crystal & case & theory & remark & binding energy E$_{b}$ ((Ti$_\text{Hf}$-N$_\text{i}$)[+5] formed from Ti$_\text{Hf}$[+1] + N$_\text{i}$[+3] + h⁺, positive if bound) [eV] \\
\hline
monoclinic HfO$_{2}$ & N–Ti defect pair (N$_\text{i}$–Ti$_\text{Hf}$) & HSE06 & Ti_Hf–N_i(+5) may not be converged; Ti_Hf–N_i can rearrange into a lower defect; N_i can rearrange into a lower defect & 1.33 \\